Simulation summary

compound	space group	case	functional	remark	result
SrAl2(P2O7)2	P-1, no. 2	negative charge carriers (e⁻)	r²SCAN+SOC	-	Seebeck coefficient S at T = 600 K and doping concentration 1e+18 cm⁻³ -527 μV/K; Seebeck coefficient S at T = 600 K and doping concentration 1e+19 cm⁻³ -330 μV/K; Seebeck coefficient S at T = 600 K and doping concentration 1e+20 cm⁻³ -150 μV/K; Seebeck coefficient S at T = 600 K and doping concentration 1e+21 cm⁻³ -41 μV/K
monoclinic double perovskite Sr2ScNbO6	-	negative charge carriers (e⁻)	HSE06+SOC	-	Seebeck coefficient S at T = 600 K and doping concentration 1e+18 cm⁻³ -716 μV/K; Seebeck coefficient S at T = 600 K and doping concentration 1e+19 cm⁻³ -518 μV/K; Seebeck coefficient S at T = 600 K and doping concentration 1e+20 cm⁻³ -325 μV/K; Seebeck coefficient S at T = 600 K and doping concentration 1e+21 cm⁻³ -147 μV/K
BaNb2O3(AsO4)2	R-3m, no. 166	negative charge carriers (e⁻)	HSE06+SOC	-	Seebeck coefficient S at T = 600 K and doping concentration 1e+18 cm⁻³ -612 μV/K; Seebeck coefficient S at T = 600 K and doping concentration 1e+19 cm⁻³ -415 μV/K; Seebeck coefficient S at T = 600 K and doping concentration 1e+20 cm⁻³ -229 μV/K; Seebeck coefficient S at T = 600 K and doping concentration 1e+21 cm⁻³ -150 μV/K
K(NH3)2NH2	C2221	electrons	r²SCAN+SOC	-	Seebeck coefficient S at T = 600 K and doping concentration 1e+18 cm⁻³ -488 μV/K; Seebeck coefficient S at T = 600 K and doping concentration 1e+19 cm⁻³ -293 μV/K; Seebeck coefficient S at T = 600 K and doping concentration 1e+20 cm⁻³ -120 μV/K
SrY2Si3O10	P-1, no. 2	p-type transport	r²SCAN+SOC	The holes are so heavy that they may hop rather than move in bands, which the calculation assumes	Seebeck coefficient S at T = 600 K and doping concentration 1e+18 cm⁻³ 779 μV/K; Seebeck coefficient S at T = 600 K and doping concentration 1e+19 cm⁻³ 580 μV/K; Seebeck coefficient S at T = 600 K and doping concentration 1e+20 cm⁻³ 382 μV/K; Seebeck coefficient S at T = 600 K and doping concentration 1e+21 cm⁻³ 186 μV/K
CuBe2GaSe4	I-42m	holes	r²SCAN+SOC	-	Seebeck coefficient S at T = 600 K and doping concentration 1e+18 cm⁻³ 657 μV/K; Seebeck coefficient S at T = 600 K and doping concentration 1e+19 cm⁻³ 461 μV/K; Seebeck coefficient S at T = 600 K and doping concentration 1e+20 cm⁻³ 275 μV/K; Seebeck coefficient S at T = 600 K and doping concentration 1e+21 cm⁻³ 131 μV/K
NaCl	-	p-type transport	r²SCAN+SOC	-	Seebeck coefficient S at T = 600 K and doping concentration 1e+18 cm⁻³ 823 μV/K; Seebeck coefficient S at T = 600 K and doping concentration 1e+19 cm⁻³ 625 μV/K; Seebeck coefficient S at T = 600 K and doping concentration 1e+20 cm⁻³ 428 μV/K; Seebeck coefficient S at T = 600 K and doping concentration 1e+21 cm⁻³ 244 μV/K
Sr8Cu3In4N5	Immm, no. 71	negative charge carriers (e⁻)	r²SCAN+SOC	The undoped crystal's own electrons and holes change the coefficient by 10 μV/K or more up to 10²¹ per cm³ at 300 K, up to 10²¹ at 600 K and up to 10²¹ at 900 K, and the second set's often at heavier doping and lower temperature too. Those values, of which some even have their sign reversed, hang on the overlap, and on giving electrons and holes the same relaxation time. r2SCAN can close a real gap	Seebeck coefficient S at T = 600 K and doping concentration 1e+18 cm⁻³ -2 μV/K; Seebeck coefficient S at T = 600 K and doping concentration 1e+19 cm⁻³ -2 μV/K; Seebeck coefficient S at T = 600 K and doping concentration 1e+20 cm⁻³ -4 μV/K; Seebeck coefficient S at T = 600 K and doping concentration 1e+21 cm⁻³ 14 μV/K
NaMgAs	P4/nmm, no. 129	p-type transport	r²SCAN+SOC	-	Seebeck coefficient S at T = 600 K and doping concentration 1e+18 cm⁻³ 686 μV/K; Seebeck coefficient S at T = 600 K and doping concentration 1e+19 cm⁻³ 488 μV/K; Seebeck coefficient S at T = 600 K and doping concentration 1e+20 cm⁻³ 296 μV/K; Seebeck coefficient S at T = 600 K and doping concentration 1e+21 cm⁻³ 125 μV/K
ZnInGeAs3	Cm, no. 8	p-type transport	r²SCAN+SOC	The undoped crystal's own electrons and holes change the coefficient by 10 μV/K or more up to 10¹⁹ per cm³ at 300 K, up to 10¹⁹ at 600 K and up to 10²⁰ at 900 K, and the second set's often at heavier doping and lower temperature too. Those values, of which some even have their sign reversed, hang on the gap, and on giving electrons and holes the same relaxation time. r2SCAN usually makes a gap too narrow. HSE06 gives these bands a gap of 0.25 eV	Seebeck coefficient S at T = 600 K and doping concentration 1e+18 cm⁻³ -45 μV/K; Seebeck coefficient S at T = 600 K and doping concentration 1e+19 cm⁻³ 63 μV/K; Seebeck coefficient S at T = 600 K and doping concentration 1e+20 cm⁻³ 144 μV/K; Seebeck coefficient S at T = 600 K and doping concentration 1e+21 cm⁻³ 63 μV/K
claudetite I (As2O3)	-	p-type transport	HSE06+SOC	-	Seebeck coefficient S at T = 600 K and doping concentration 1e+18 cm⁻³ 747 μV/K; Seebeck coefficient S at T = 600 K and doping concentration 1e+19 cm⁻³ 549 μV/K; Seebeck coefficient S at T = 600 K and doping concentration 1e+20 cm⁻³ 352 μV/K; Seebeck coefficient S at T = 600 K and doping concentration 1e+21 cm⁻³ 164 μV/K
kermesite (Sb2OS2)	P-1	holes	r²SCAN+SOC	-	Seebeck coefficient S at T = 600 K and doping concentration 1e+18 cm⁻³ 636 μV/K; Seebeck coefficient S at T = 600 K and doping concentration 1e+19 cm⁻³ 437 μV/K; Seebeck coefficient S at T = 600 K and doping concentration 1e+20 cm⁻³ 241 μV/K; Seebeck coefficient S at T = 600 K and doping concentration 1e+21 cm⁻³ 68 μV/K
fergusonite LuTaO4	C2/c, no. 15	negative charge carriers (e⁻)	HSE06+SOC	-	Seebeck coefficient S at T = 600 K and doping concentration 1e+18 cm⁻³ -736 μV/K; Seebeck coefficient S at T = 600 K and doping concentration 1e+19 cm⁻³ -538 μV/K; Seebeck coefficient S at T = 600 K and doping concentration 1e+20 cm⁻³ -341 μV/K; Seebeck coefficient S at T = 600 K and doping concentration 1e+21 cm⁻³ -157 μV/K
Ba6SnNb4O18	R-3m, no. 166	negative charge carriers (e⁻)	HSE06+SOC	-	Seebeck coefficient S at T = 600 K and doping concentration 1e+18 cm⁻³ -809 μV/K; Seebeck coefficient S at T = 600 K and doping concentration 1e+19 cm⁻³ -611 μV/K; Seebeck coefficient S at T = 600 K and doping concentration 1e+20 cm⁻³ -413 μV/K; Seebeck coefficient S at T = 600 K and doping concentration 1e+21 cm⁻³ -217 μV/K
half-Heusler ZrNiSn	F-43m, no. 216	p-type transport	r²SCAN+SOC	The undoped crystal's own electrons and holes change the coefficient by 10 μV/K or more up to 10¹⁸ per cm³ at 600 K and up to 10²⁰ at 900 K, and the second set's often at heavier doping and lower temperature too. Those values, of which some even have their sign reversed, hang on the gap, and on giving electrons and holes the same relaxation time. HSE06 gives these bands a gap of 0.58 eV	Seebeck coefficient S at T = 600 K and doping concentration 1e+18 cm⁻³ 280 μV/K; Seebeck coefficient S at T = 600 K and doping concentration 1e+19 cm⁻³ 501 μV/K; Seebeck coefficient S at T = 600 K and doping concentration 1e+20 cm⁻³ 314 μV/K; Seebeck coefficient S at T = 600 K and doping concentration 1e+21 cm⁻³ 132 μV/K
AgAlGeTe4	I-4	holes	HSE06+SOC	-	Seebeck coefficient S at T = 600 K and doping concentration 1e+18 cm⁻³ 502 μV/K; Seebeck coefficient S at T = 600 K and doping concentration 1e+19 cm⁻³ 314 μV/K; Seebeck coefficient S at T = 600 K and doping concentration 1e+20 cm⁻³ 175 μV/K; Seebeck coefficient S at T = 600 K and doping concentration 1e+21 cm⁻³ 85 μV/K
YAuO2	R-3m, no. 166	p-type transport	r²SCAN+SOC	-	Seebeck coefficient S at T = 600 K and doping concentration 1e+18 cm⁻³ 798 μV/K; Seebeck coefficient S at T = 600 K and doping concentration 1e+19 cm⁻³ 599 μV/K; Seebeck coefficient S at T = 600 K and doping concentration 1e+20 cm⁻³ 402 μV/K; Seebeck coefficient S at T = 600 K and doping concentration 1e+21 cm⁻³ 211 μV/K
PdSnSe3	C2/m, no. 12	p-type transport	r²SCAN+SOC	The undoped crystal's own electrons and holes change the coefficient by 10 μV/K or more up to 10¹⁹ per cm³ at 900 K, and the second set's often at heavier doping and lower temperature too. Those values hang on the gap, and on giving electrons and holes the same relaxation time. r2SCAN usually makes a gap too narrow	Seebeck coefficient S at T = 600 K and doping concentration 1e+18 cm⁻³ 582 μV/K; Seebeck coefficient S at T = 600 K and doping concentration 1e+19 cm⁻³ 386 μV/K; Seebeck coefficient S at T = 600 K and doping concentration 1e+20 cm⁻³ 194 μV/K; Seebeck coefficient S at T = 600 K and doping concentration 1e+21 cm⁻³ 63 μV/K
Cu2HfSe3	C2/m, no. 12	negative charge carriers (e⁻)	HSE06+SOC	-	Seebeck coefficient S at T = 600 K and doping concentration 1e+18 cm⁻³ -587 μV/K; Seebeck coefficient S at T = 600 K and doping concentration 1e+19 cm⁻³ -390 μV/K; Seebeck coefficient S at T = 600 K and doping concentration 1e+20 cm⁻³ -202 μV/K; Seebeck coefficient S at T = 600 K and doping concentration 1e+21 cm⁻³ -44 μV/K
HgBeTe2	I-42d	electrons	HSE06+SOC	-	Seebeck coefficient S at T = 600 K and doping concentration 1e+18 cm⁻³ -601 μV/K; Seebeck coefficient S at T = 600 K and doping concentration 1e+19 cm⁻³ -405 μV/K; Seebeck coefficient S at T = 600 K and doping concentration 1e+20 cm⁻³ -221 μV/K; Seebeck coefficient S at T = 600 K and doping concentration 1e+21 cm⁻³ -77 μV/K
PtSnTe	Pca21, no. 29	p-type transport	HSE06+SOC	-	Seebeck coefficient S at T = 600 K and doping concentration 1e+18 cm⁻³ 125 μV/K; Seebeck coefficient S at T = 600 K and doping concentration 1e+19 cm⁻³ 243 μV/K; Seebeck coefficient S at T = 600 K and doping concentration 1e+20 cm⁻³ 232 μV/K; Seebeck coefficient S at T = 600 K and doping concentration 1e+21 cm⁻³ 93 μV/K
IrP3O9	P-1, no. 2	p-type transport	r²SCAN+SOC	The holes are so heavy that they may hop rather than move in bands, which the calculation assumes	Seebeck coefficient S at T = 600 K and doping concentration 1e+18 cm⁻³ 769 μV/K; Seebeck coefficient S at T = 600 K and doping concentration 1e+19 cm⁻³ 570 μV/K; Seebeck coefficient S at T = 600 K and doping concentration 1e+20 cm⁻³ 371 μV/K; Seebeck coefficient S at T = 600 K and doping concentration 1e+21 cm⁻³ 168 μV/K
CaZn2As2	P-3m1, no. 164	p-type transport	r²SCAN+SOC	The undoped crystal's own electrons and holes change the coefficient by 10 μV/K or more up to 10¹⁸ per cm³ at 900 K, and the second set's often at heavier doping and lower temperature too. Those values hang on the gap, and on giving electrons and holes the same relaxation time. r2SCAN usually makes a gap too narrow. HSE06 gives these bands a gap of 1.18 eV	Seebeck coefficient S at T = 600 K and doping concentration 1e+18 cm⁻³ 499 μV/K; Seebeck coefficient S at T = 600 K and doping concentration 1e+19 cm⁻³ 308 μV/K; Seebeck coefficient S at T = 600 K and doping concentration 1e+20 cm⁻³ 145 μV/K; Seebeck coefficient S at T = 600 K and doping concentration 1e+21 cm⁻³ 58 μV/K
Li3DySb2	P-3m1, no. 164	p-type transport	HSE	-	Seebeck coefficient S at T = 600 K and doping concentration 1e+18 cm⁻³ 6 μV/K; Seebeck coefficient S at T = 600 K and doping concentration 1e+19 cm⁻³ 101 μV/K; Seebeck coefficient S at T = 600 K and doping concentration 1e+20 cm⁻³ 93 μV/K